Calculated properties

Compound & Space group & System & Method & Remark & Result \\
\hline
Ca4Ta2O9 & P21/c & Cl on O's site, site 4e at 0.17 0.17 0.55 & r2SCAN with HSE06 band edges & further charges may be stable & unpaired-electron count n$_{unp}$ at a net charge of +1 0.00; unpaired-electron count n$_{unp}$ at a net charge of 0 1 \\
Ag(001) on NiSi2(111) (fluorite structure) & - & - & r2SCAN+rVV10 & - & interfacial work of separation 2.01 J m-2; adhesion energy W$_{ad}$ (capped at twice the metal's surface energy) 2.01 J m-2; Young contact angle θ$_{Y}$ 56 degrees; interfacial distance 1.98 Å \\
As$_{2}$TeSe$_{2}$ & C2/m, no. 12 & - & r²SCAN & - & ε$_{∞}$ (r2SCAN) 17.57 \\
Ba$_{2}$H$_{3}$Br & P$\bar{3}$m1, no. 164 & - & mTASK & - & theoretical smallest direct gap 5.512 eV \\
amorphous SiScON (35.2 at.% Si, 1.9 at.% Sc, 42.1 at.% O and 20.8 at.% N) & - & - & a learned potential & - & density ρ 2.631 g/cm3; atomic number density 77.725 atoms/nm³; mean cation coordination number 4.058 \\
CaAu10Al2 & Fmmm & - & r²SCAN & - & Re ε$_{r}$ at 633 nm wavelength -16; imaginary permittivity ε″ at 633 nm 16 \\
anti-Ruddlesden-Popper Ca$_{4}$Sb$_{2}$O & - & - & r2SCAN+rVV10 & - & energy above the hull (EAH) 0.0 meV per atom; atomization energy per atom 4.35 eV per atom; density ρ 3.95 g/cm3; E$_{form}$ (SOC) -1.880 eV per atom \\
MgSb2O6 & C2/m & - & r²SCAN & - & electron effective mass 0.32 mₑ \\
MgGa$_{2}$GeO$_{6}$ & R$\bar{3}$m, no. 166 & - & r²SCAN & - & enthalpy of formation -2.03 eV per atom \\
thortveitite-type zinc pyrophosphate & - & n-type carriers & HSE06+SOC & - & Seebeck coefficient S at T = 300 K and doping concentration 1e+18 cm⁻³ -386 μV K⁻¹; Seebeck coefficient S at T = 300 K and doping concentration 1e+19 cm⁻³ -196 μV K⁻¹; Seebeck coefficient S at T = 300 K and doping concentration 1e+20 cm⁻³ -60 μV K⁻¹ \\
Sr2PdSb3 & Pmm2 & - & r2SCAN+rVV10 & - & width of the photon-energy range with hyperbolic dispersion 0.20 eV; average interband contribution to Im(ε) in the 800–2500 nm range 21 \\
Y2CuN & Cmcm & - & r²SCAN & - & zz component of the Cu electric-field-gradient tensor in its principal axis system -6.98 ×10²¹ V/m²; asymmetry parameter of the electric field gradient at Cu 0.87; magnitude of C$_{Q}$(Cu) 37.1 MHz; highest ν$_{NQR}$(Cu) 20.8 MHz; zz component of the N electric-field-gradient tensor in its principal axis system -1.05 ×10²¹ V/m²; asymmetry parameter of the electric field gradient at N 0.20 \\